When CrCu2Te4 in #111 is calculated with r²SCAN + spin-orbit coupling, the Cr orbital moment for magnetization along the c axis is -0.025 μB and the orbital moment of Cr for a-axis magnetisation is -0.016 μB.
We ran r²SCAN-L on Al8As3P4Sb in #156 and found that its cell volume per atom is 22 Å3/atom.
When InO12P3Zr2 in #167 is calculated with r²SCAN, the average vibrational frequency of the indium atoms is 41 cm⁻¹, the average vibrational frequency of the zirconium atoms is 232 cm⁻¹, the average vibrational frequency of the phosphorus atoms is 651 cm⁻¹ and the average vibrational frequency of the oxygen atoms is 490 cm⁻¹.
When BiNb2O10Ta in #8 (at 8 GPa) is calculated with GGA-PBEsol, the unit-cell parameter a is 7.566 Å, the cell parameter along the b axis is 7.359 Å, the cell length c is 7.355 Å, the crystal density is 6.973 g/cm3, the average distance from each atom to its closest neighbor is 1.914 Å and the mean distance d_avg of the 6 nearest atoms from the Bi site is 2.074 Å.
When Mg3RhY3Zn2 in #189 is calculated with r²SCAN, the absorption cross section per unit volume of a small sphere in water from 400 to 700 nm is 26 μm²/μm³ and the absorption cross section per unit volume of a small sphere in water from 700 to 1350 nm is 6.4 μm²/μm³.
We ran r²SCAN on Ag4In2La3 in #12 and found that its La-5d N(EF) per eV per La atom is 1.02, its La-4f N(EF) per eV per La atom is 0.14, its Ag-4d N(EF) per eV per Ag atom is 0.065, its In-5s N(EF) per eV per In atom is 0.042 and its In-5p N(EF) per eV per In atom is 1.08.
We ran MACE-MPA-0 (machine-learned potential) on Rh_Ti in Au2Ti in #139 (1/9 substitution) and found that its substitution energy E_sub is 1.6 eV.
We ran r²SCAN on BLa2Rh6Sn in #166 and found that its Fermi-level density of states g(EF) in the presence of SOC is 0.63 per eV per atom.
We ran MACE-MPA-0 (machine-learned potential) on GaInN3Sc in #10 and found that its lowest optical phonon frequency at Γ (imaginary shown as negative) is -129.5 cm⁻¹.
When BeMnO2 in #122 is calculated with HSE (remark: not the ground state), the cell volume per atom is 10 Å3/atom.
When CaAu2Al4Si in P4/nmm is calculated with r²SCAN, the ħω_p is 4.56 eV, the square root of the mean-square Fermi velocity is 8.42 ×10⁵ m/s, the λ × ρ0 is 21.1 ×10⁻¹⁶ Ω m², the smallest principal plasma frequency is 3.95 eV, the plasma frequency along the direction where it is highest is 4.84 eV and the ρλ along the most favorable axis is 19.3 ×10⁻¹⁶ Ω m².
When Co2La6Pd in #162 is calculated with GGA-PBEsol, the c33 is 34.38 GPa, the c44 is 7.47 GPa, the polycrystalline Poisson's ratio ν (Hill average) is 0.301, the polycrystalline P-wave velocity is 2.321 km/s, the speed of sound (shear waves, polycrystal) is 1.239 km/s and the θD from the mean sound velocity is 132.4 K.
We ran r²SCAN on K2CaZr3O8 in R3m and found that its DOS effective mass md* of the conduction band is 3.6 m₀, its Nc at room temperature is 1.7e+20 per cm³, its energy separation to the next conduction band is 0.00 eV, its hole effective mass mp* is 4.6 m₀, its valence band DOS mass is 13 m₀ and its effective density of states for holes at room temperature is 1.1e+21 per cm³.
We ran r²SCAN on Ge2NiPdPt2 in #156 (under uniaxial strain of -1.5% in the [1-100] direction) and found that its cell volume per atom is 15 Å3/atom.
We ran DD-RSH-CAM on S on O's site in YP5O14 in C2/c (site 8f at 0.08 0.07 0.09) and found that its (2+/+) double donor level above the valence band is 3.17 eV, its (2+/+) double donor level below the conduction band is 7.19 eV, its (+/0) donor level above the valence band is 3.43 eV and its (+/0) donor level below the conduction band is 6.93 eV.
When BaGe2Mg5 in #71 is calculated with r²SCAN, the 5p-projected electron count per Ba site in the occupied bands is 6.0, the DOS-weighted average of E − EF over occupied Ba 5p states is -14.15 eV, the 4s-projected electron count per Ge site in the occupied bands is 1.8, the DOS-weighted average of E − EF over occupied Ge 4s states is -8.66 eV, the 4p-projected electron count per Ge site in the occupied bands is 4.5 and the DOS-weighted average of E − EF over occupied Ge 4p states is -2.58 eV.